PBE0 gives interstitial O in monoclinic ZrO2 (P21/c) a metastable (2+/1+) CTL above the VBM of 1.39 eV, a metastable (1+/0) CTL above the VBM of 1.32 eV, a metastable (0/1−) CTL above the VBM of 3.31 eV and a metastable (1−/2−) CTL above the VBM of 2.42 eV.
HSE06 gives a defect pair of a magnesium-on-hafnium substitution and a magnesium-on-hafnium substitution (MgHf–MgHf) in m-hafnia a metastable (2−/3−) CTL above the VBM of 2.15 eV and a metastable (2−/3−) CTL below the CBM of 3.53 eV.